Calculated properties

wurtzite aluminum nitride, complex of a missing Al atom and a Mg-for-Al substitution by DFT-HSE06 (remark: Mg_Al–v_Al can rearrange into a lower defect) -> (0/−) acceptor level above the valence band 1.52 eV, (0/−) acceptor level below the conduction band 4.08 eV, (−/2−) double acceptor level above the valence band 2.31 eV, (−/2−) double acceptor level below the conduction band 3.29 eV, (2−/3−) triple acceptor level above the valence band 2.92 eV, (2−/3−) triple acceptor level below the conduction band 2.68 eV
La4Zr3O12 (P1), interstitial La by r²SCAN with HSE06 band edges -> (3+/2+) triple donor level above the valence band 4.12 eV, (3+/2+) triple donor level below the conduction band 1.35 eV, (2+/+) double donor level above the valence band 4.36 eV, (2+/+) double donor level below the conduction band 1.11 eV
ScInS2 (R-3m), Sn on In's site by DFT-HSE06 -> (+/3−) transition level above the valence band 0.59 eV, (+/3−) transition level below the conduction band 0.24 eV
rhombohedral tricalcium silicate, P-for-Si substitution, site at 0 0 0.22, multiplicity 3, Wyckoff letter a by r²SCAN with HSE06 band edges (remark: further charges may be stable; The perfect crystal gains by a distortion that a defect or a carrier set off in another calculation, so it is probably unstable at 0 K, and these numbers are for the undistorted form) -> (+/−) transition level above the valence band 4.71 eV, (+/−) transition level below the conduction band 0.11 eV
alpha-quartz silica, complex of a Hf-for-Si substitution and a C-for-O substitution by DFT-HSE06 (remark: C_O–Hf_Si(-1) has rearranged away from the named sites; C_O–Hf_Si(-2) has rearranged away from the named sites) -> (−/2−) double acceptor level above the valence band 4.94 eV, (−/2−) double acceptor level below the conduction band 2.85 eV
cubic diamond (carbon), substitutional Al by DFT-HSE06 -> (+/0) donor level above the valence band 0.09 eV, (+/0) donor level below the conduction band 5.22 eV, (0/−) acceptor level above the valence band 0.88 eV, (0/−) acceptor level below the conduction band 4.43 eV
β-hafnium molybdate, native Hf interstitial by DD-RSH-CAM -> (0/2−) transition level above the valence band 4.42 eV, (0/2−) transition level below the conduction band 1.13 eV
AgCd2GaS4 (Pmn21), interstitial H by DFT-HSE06 (remark: further charges may be stable) -> (+/−) transition level above the valence band 2.14 eV, (+/−) transition level below the conduction band 0.08 eV
OII-hafnia, S-for-O substitution, 4c lattice site at (0.48, 0.25, 0.84) in reduced coordinates by DD-RSH-CAM (remark: further charges may be stable) -> (4+/2+) transition level above the valence band 1.86 eV, (4+/2+) transition level below the conduction band 3.80 eV, (2+/0) transition level above the valence band 2.11 eV, (2+/0) transition level below the conduction band 3.56 eV
Cd3Te2Se (Cc), In-for-Cd substitution, site at 0.0 0.24 0.52, multiplicity 4, Wyckoff letter a by r²SCAN+rVV10 with HSE06 band edges -> (+/0) donor level above the valence band 1.46 eV, (+/0) donor level below the conduction band 0.01 eV
aluminium vanadate (P-1), N-for-O substitution, Wyck. 2i, x/a = 0.16, y/b = 0.37, z/c = 0.67 by r²SCAN with HSE06 band edges (remark: further charges may be stable) -> (2+/0) transition level above the valence band 1.08 eV, (2+/0) transition level below the conduction band 3.64 eV, (0/−) acceptor level above the valence band 2.31 eV, (0/−) acceptor level below the conduction band 2.41 eV
ZnSnAsP (I212121), Sb on Sn's site by DFT-HSE06 -> (+/0) donor level above the valence band 1.14 eV, (+/0) donor level below the conduction band 0.00 eV
AgZn2AlTe4 (I-42m), Si-for-Al substitution by DFT-HSE06 (remark: further charges may be stable) -> (+/−) transition level above the valence band 1.61 eV, (+/−) transition level below the conduction band 0.47 eV
Ga2Si2O7 (P2_1/c), native Ga interstitial by DFT-HSE06 -> (3+/+) transition level above the valence band 3.64 eV, (3+/+) transition level below the conduction band 2.19 eV
r-boron monosulfide, P-for-S substitution by r²SCAN+rVV10 with HSE06 band edges -> (0/−) acceptor level above the valence band 0.91 eV, (0/−) acceptor level below the conduction band 2.04 eV
Rb2NaAl6F21 (C2), vanadium-for-Al substitution, 4c lattice site at (0.19, 0.22, 0.31) in reduced coordinates by DFT-HSE06 (remark: By its imaginary polar vibration the perfect crystal would distort at 0 K, and these numbers are for the undistorted form) -> (2+/+) double donor level above the valence band 0.49 eV, (2+/+) double donor level below the conduction band 9.07 eV, (+/0) donor level above the valence band 3.21 eV, (+/0) donor level below the conduction band 6.36 eV, (0/−) acceptor level above the valence band 6.75 eV, (0/−) acceptor level below the conduction band 2.81 eV
CaMg2Bi2 (P-3m1), native Bi interstitial by DFT-HSE06 (remark: further charges may be stable) -> (3+/2+) triple donor level above the valence band 0.12 eV, (3+/2+) triple donor level below the conduction band 1.00 eV, (2+/+) double donor level above the valence band 0.19 eV, (2+/+) double donor level below the conduction band 0.93 eV, (+/−) transition level above the valence band 0.51 eV, (+/−) transition level below the conduction band 0.61 eV
clinoenstatite (magnesium metasilicate) (P2_1/c), native Mg interstitial by DFT-HSE06 (remark: further charges may be stable) -> (2+/0) transition level above the valence band 5.21 eV, (2+/0) transition level below the conduction band 1.52 eV
YWN3 (C2/c), native N interstitial by r²SCAN with HSE06 band edges (remark: further charges may be stable) -> (3+/+) transition level above the valence band 0.95 eV, (3+/+) transition level below the conduction band 2.42 eV, (+/0) donor level above the valence band 1.43 eV, (+/0) donor level below the conduction band 1.95 eV, (0/−) acceptor level above the valence band 1.82 eV, (0/−) acceptor level below the conduction band 1.56 eV
barium metaniobate (Pbam), native Nb interstitial by DFT-HSE06 (remark: further charges may be stable) -> (5+/3+) transition level above the valence band 2.85 eV, (5+/3+) transition level below the conduction band 1.23 eV, (3+/2+) triple donor level above the valence band 3.19 eV, (3+/2+) triple donor level below the conduction band 0.89 eV, (2+/+) double donor level above the valence band 3.58 eV, (2+/+) double donor level below the conduction band 0.50 eV
chalcopyrite CuGaS2 (I-42d), interstitial Cu by r²SCAN with HSE06 band edges (remark: further charges may be stable) -> (+/−) transition level above the valence band 2.07 eV, (+/−) transition level below the conduction band 0.07 eV
columbite-type magnesium niobate, native Nb interstitial by DFT-HSE06 -> (5+/4+) transition level above the valence band 2.66 eV, (5+/4+) transition level below the conduction band 2.64 eV, (3+/2+) triple donor level above the valence band 3.26 eV, (3+/2+) triple donor level below the conduction band 2.04 eV
amorphous O₀.₅₇₁₄In₀.₁₄₂₉Ga₀.₁₄₂₉Zn₀.₁₄₂₉, point defect P_O, site-averaged by DFT-HSE06 (remark: this method failed its lab check; a learned potential made the glass) -> (0/−) acceptor level above the valence band 1.91 eV, (0/−) acceptor level below the conduction band 0.78 eV, (+/−) transition level above the valence band 2.60 eV, (+/−) transition level below the conduction band 0.09 eV
CaAgP (P-62m), La on Ca's site by DFT-HSE06 -> (+/0) donor level above the valence band 0.15 eV, (+/0) donor level below the conduction band 0.00 eV